DFT results

formula	symmetry	case	method	remark	result
CaBaSiS4	P21/m, no. 11	-	r2SCAN+rVV10	elastically unstable	ρ_calc 3.24 g/cm^3
Pb2Te2O7	Cm	-	r2SCAN shifted to the HSE06 gap	-	long-wavelength refractive index 2.10; clamped-ion dielectric permittivity ε(∞) 4.40; refractive index at 589 nm 2.18; Δn (long-wavelength limit) 0.066; birefringence Δn at 589 nm 0.079; reciprocal dispersive power 18
Ni3FeY2Ge4	P-4m2, no. 115	-	r2SCAN	-	electric field gradient Vzz at Y 2.01 ×10²¹ V/m²; quadrupole asymmetry parameter for yttrium 0.34; electric field gradient Vzz at Fe -3.24 ×10²¹ V/m²; quadrupole asymmetry parameter for iron 0.00
Ti3Y4GeO14	R-3m, no. 166	point defect V_O, 18h site at (0.13, 0.87, 0.44)	r2SCAN with HSE06 band edges	further charges may be stable	ε(0/2+) − Ev 3.53 eV; Ec − ε(0/2+) 0.96 eV